Calculated properties

amorphous Ge49Si8Te29Se14 by r2SCAN+rVV10 (remark: a learned potential made the glass; its conductivities tend to be high) → minimum thermal conductivity κ_min at 300 K from the Cahill model 0.37 W m⁻¹ K⁻¹, Cahill-Pohl lower limit to the thermal conductivity at high T 0.38 W m⁻¹ K⁻¹, compressional wave velocity 2.99 km s⁻¹, shear sound velocity 1.70 km s⁻¹
amorphous Ge50Sb10Sn10Te30 by r2SCAN+rVV10 (remark: a learned potential made the glass; its conductivities tend to be high) → minimum thermal conductivity κ_min at 300 K from the Cahill model 0.38 W m⁻¹ K⁻¹, Cahill-Pohl lower limit to the thermal conductivity at high T 0.39 W m⁻¹ K⁻¹, compressional wave velocity 3.08 km s⁻¹, shear sound velocity 1.72 km s⁻¹
amorphous germanium-tellurium-selenium (32 at.% Ge, 40 at.% Te and 28 at.% Se) by r2SCAN+rVV10 (remark: a learned potential made the glass; its conductivities tend to be high) → minimum thermal conductivity κ_min at 300 K from the Cahill model 0.25 W m⁻¹ K⁻¹, Cahill-Pohl lower limit to the thermal conductivity at high T 0.25 W m⁻¹ K⁻¹, compressional wave velocity 2.22 km s⁻¹, shear sound velocity 1.21 km s⁻¹
amorphous Si:H (38 at.% H, ρ = 1.868 g/cm³) by r2SCAN+rVV10 (remark: a learned potential made the glass) → minimum thermal conductivity κ_min at 300 K from the Cahill model 1.0 W m⁻¹ K⁻¹, Cahill-Pohl lower limit to the thermal conductivity at high T 1.2 W m⁻¹ K⁻¹, compressional wave velocity 6.18 km s⁻¹, shear sound velocity 3.54 km s⁻¹